Simulation summary

Q: What does r2SCAN give for Tb4CoAg (space group F-43m)?
A: The enthalpy of formation is -0.18 eV per atom.